Computed values

formula  symmetry  method  remark  total spin moment [μB per formula unit]
RbPuF$_{4}$  Pnma  r2SCAN+U  -  0.00
BaCa$_{2}$CuSi$_{2}$O$_{8}$  P$\bar{3}$m1  r2SCAN  another spin order may be lower  1.00
CaGd2B6C3  R-3m  r2SCAN  -  0.00
CrMoFe$_{2}$As$_{4}$  Pm  LDA  another spin order may be lower  5.68
PdPt$_{15}$Si$_{24}$  P3m1  r2SCAN  -  0.00
TaFeSi  Pnma  r2SCAN  -  0.00
HfCl2  Pnma  PBE  -  0.00
Ta3Fe2Cu  P4/mmm  LDA  another spin order may be lower  1.56